Computed values

| crystal | space group | functional | computed onset above band gap [eV] | onset of direct absorption at 10 per μm [eV] | direct absorption at 589 nm [per μm] | efficiency of an ideal solar cell 0.5 μm thick by direct absorption [%] |
|---|---|---|---|---|---|---|
| Hf2Pd2AlBi | I-42d, tetragonal | r2SCAN shifted to the HSE06 gap + SOC | 0.47 | 1.39 | 44 | 12.2 |